First-principles data

crystal, symmetry, functional, remark, result
SiC, R3m, non-SCC DFTB (tight binding), -, "unit cell volume (hexagonal axes, 24 atoms) 258.6 Å³; volume per atom 10.77 Å³"
InGa2B3As6, P3m1, PET-OMat-S (machine-learned potential), -, volume of the conventional unit cell 231.3 Å³; number of formula units Z 1
ordered Mg0.5Cd0.5S, P3m1, r²SCAN, -, unit cell volume 96.12 Å³; number of atoms in the cell 4
TaVO5, Cmcm, GGA-PBE, -, unit-cell volume (28 atoms) 459.4 Å³; volume per atom 16.41 Å³
RaAu2SiS4, I222, r²SCAN, -, conventional cell volume (16 atoms) 409.1 Å³
Y12AlSn3, P4/mmm, r²SCAN, -, unit cell volume (Z = 1) 448.3 Å³
TiNbCGe, R3m, GGA-PBEsol, -, "unit cell volume (hexagonal axes, 12 atoms) 164.4 Å³"
TaVSn, Imma, r²SCAN, -, unit cell volume (12 atoms) 209.1 Å³; volume per atom 17.43 Å³
GdAuF6, R-3, GGA-PBEsol, doubtful, "cell volume V (hexagonal axes, 24 atoms) 435.2 Å³; volume per atom 18.13 Å³"
CsOH, Pnma, r²SCAN, -, unit cell volume 222.6 Å³; number of formula units Z 4
moganite (SiO2), -, PET-MAD-S 1.6 (machine-learned potential), -, volume of the conventional unit cell 455.7 Å³; number of atoms in the cell 36; volume per atom 12.66 Å³
CaY2ZrO6, R3, r²SCAN, -, unit cell volume (hexagonal axes) 422.9 Å³; number of formula units Z 3
Pr2NiGa12, P4/nbm, r²SCAN, -, cell volume V 558.3 Å³; number of formula units Z 2
Na2ZnGeTe4, I-4, r²SCAN, -, cell volume 537.3 Å³; number of formula units Z 2
HfZn3, Pm-3m, r²SCAN, -, conventional cell volume (4 atoms) 63.88 Å³
Li3NbS4, P-43m, r²SCAN, -, unit cell volume 224.2 Å³; number of atoms in the cell 8
B2 RhAl, -, DFT-LDA, -, unit cell volume 25.68 Å³; number of formula units Z 1
ScB3O6, C2, vdW-DF2, -, unit-cell volume 240.4 Å³; number of atoms in the cell 20
NaAgCrF6, P321, PBE+U, -, cell volume V (27 atoms) 386.6 Å³
Sc3Rh2In3, P-62m, PET-OMAD-S (machine-learned potential), -, cell volume V (8 atoms) 153.4 Å³
AgAlZr2O6, Pmm2, GGA-PBEsol, -, unit cell volume 132.5 Å³; number of atoms in the cell 10
LaRhC2, P41, r²SCAN, -, unit-cell volume 242.9 Å³; number of formula units Z 4
AlSbO4, Cmcm, GGA-PBEsol, -, unit cell volume (Z = 4) 277.2 Å³
ZnZr3C2, P63/mmc, r²SCAN, -, unit-cell volume 189.7 Å³; number of atoms in the cell 12
CuNbSe3, R-3, GGA-PBEsol, -, unit cell volume (hexagonal axes) 590.9 Å³; number of formula units Z 6; volume per atom 19.70 Å³
RbAuSe, Cmcm, WC, doubtful: it relaxed to a cell whose proportions differ from the given one's by over 8%, volume of the unit cell 371.3 Å³; number of atoms in the cell 12
Nb2O3Se, P3m1, PBE+D3(BJ), -, cell volume (Z = 1) 85.15 Å³
LiSiB, F-43m, r²SCAN, -, unit cell volume 124.4 Å³; number of atoms in the cell 12
In2Ga5AlP8, P3m1, GFN1-xTB (tight binding), -, unit cell volume 369.0 Å³; number of formula units Z 1
Mg4Al, C2/m, r²SCAN+rVV10, -, cell volume V (20 atoms) 418.8 Å³
monteponite (CdO), -, PBE+D3(BJ), -, cell volume 106.5 Å³; number of atoms in the cell 8
BeOsPb, I4mm, GGA-PBEsol, -, volume of the unit cell 93.64 Å³; number of formula units Z 2; volume per atom 15.61 Å³